First-principles data

Na3MnCl5 (space group I4/mcm, tetragonal) was studied in r2SCAN+rVV10, where its unit cell volume equals 823.1 Å³ and its number of atoms in the cell equals 36.

LiMgPd2 (space group Fm-3m, cubic) was studied in r²SCAN, where its cell volume V equals 230.2 Å³ and its number of atoms in the cell equals 16.